First-principles data

formula & space group & functional & result \\
\hline
AsPSnZn & I212121, no. 24 & PET-MAD-S 1.6+D3(BJ) (machine-learned potential) & unit-cell volume 376.8 Å³; number of atoms in the cell 16; volume per atom 23.55 Å³ \\
AlInSr2 & P4/mmm, no. 123 & r2SCAN & unit-cell volume (4 atoms) 128.5 Å³ \\
La3SiSn2 & C2/m, no. 12 & r2SCAN & unit-cell volume 725.5 Å³; number of atoms in the cell 24 \\
AsV & P63/mmc, no. 194 & r2SCAN+rVV10 & unit-cell volume 64.60 Å³; number of atoms in the cell 4; volume per atom 16.15 Å³ \\
Ga2Ti5O3 & R3m & r2SCAN & unit-cell volume (hexagonal axes, Z = 3) 394.8 Å³; volume per atom 13.16 Å³ \\
LaNi13 & Fm-3c & r2SCAN+rVV10 & unit-cell volume 1378 Å³; number of atoms in the cell 112 \\
Mo4S7Se & Cm, no. 8 & PET-MAD-S 1.6+D3(BJ) (machine-learned potential) & unit-cell volume 437.4 Å³; number of formula units Z 2; volume per atom 18.22 Å³ \\
Lu7Pd2Te2 & Imm2 & r2SCAN & unit-cell volume 559.5 Å³; number of formula units Z 2 \\